DFT-r2SCAN predicts that SrSnF6 in P312 (shear strain of +3.6% between the [11-20] and [1-100] directions) (remark: without LO-TO splitting) has a highest phonon wavenumber at q = 0 (without LO–TO splitting) of 589 1/cm.
r2SCAN+rVV10 predicts that PtAsS4 in C2/m (remark: without LO-TO splitting) has a highest phonon wavenumber at q = 0 (without LO–TO splitting) of 352 1/cm.
MACE-MPA-0 (machine-learned potential) predicts that AcLuSe3 in Cmcm (remark: without LO-TO splitting) has a highest phonon wavenumber at q = 0 (without LO–TO splitting) of 200 1/cm.
DFT-r2SCAN predicts that VNb2W3 in P4/mmm (remark: without LO-TO splitting) has a highest phonon wavenumber at q = 0 (without LO–TO splitting) of 306 1/cm.
DFT-HSE06 gives Ga2Al2P3Sb in C2 (keeping the Ga2Al2As3Sb lattice) (remark: without LO-TO splitting) a highest phonon wavenumber at q = 0 (without LO–TO splitting) of 385 1/cm.
DFT-r2SCAN gives Lu2MnCo2 in Immm (remark: doubtful; without LO-TO splitting) a highest phonon wavenumber at q = 0 (without LO–TO splitting) of 202 1/cm.
DFT-r2SCAN predicts that ZrTiCo2Cu2In2 in P-4m2 (remark: without LO-TO splitting) has a highest phonon wavenumber at q = 0 (without LO–TO splitting) of 237 1/cm.
DFT-r2SCAN predicts that Ti3InO in Cmcm (remark: without LO-TO splitting) has a highest phonon wavenumber at q = 0 (without LO–TO splitting) of 554 1/cm.
r2SCAN+rVV10 gives Bi2Ge2Te5 in R3m (remark: without LO-TO splitting) a highest phonon wavenumber at q = 0 (without LO–TO splitting) of 183 1/cm.
DFT-r2SCAN predicts that Sc2Ru3Pt in R-3m (remark: without LO-TO splitting) has a highest phonon wavenumber at q = 0 (without LO–TO splitting) of 296 1/cm.
DFT-HSE06 predicts that MgSc2In in Cmcm (remark: without LO-TO splitting) has a highest phonon wavenumber at q = 0 (without LO–TO splitting) of 290 1/cm.
SevenNet-l3i5+D3(BJ) (machine-learned potential) gives ordered In0.8Ga0.2P in I-4 (remark: without LO-TO splitting) a highest phonon wavenumber at q = 0 (without LO–TO splitting) of 333 1/cm.